Computed values

- K2FeScO4 (I-4): r2SCAN+rVV10 calculated smallest direct band-gap energy Eg,dir 2.54 eV
- SrRaTe4 (#97): DFT-HSE06 calculated smallest direct band-gap energy Eg,dir 1.90 eV
- Se6Br4 (#12): DFT-HSE06 calculated smallest direct band-gap energy Eg,dir 1.99 eV
- Na4OI2 (I4/mmm): DFT-HSE06 calculated smallest direct band-gap energy Eg,dir 3.74 eV